Computed values

| compound | space group | method | calculated bandgap [eV] |
|---|---|---|---|
| CaSrSi | P4/nmm | HSE06 | 0.9 |
| Pa$_3$BiCs$_4$O$_{12}$ | Im$\bar{3}$m | HSE06 | 2.3 |
| LaYMn2Si2 | P4mm | r2SCAN | 0.0 |
| PbCr$_2$MnSe$_6$ | R3 | HSE06 | 0.0 |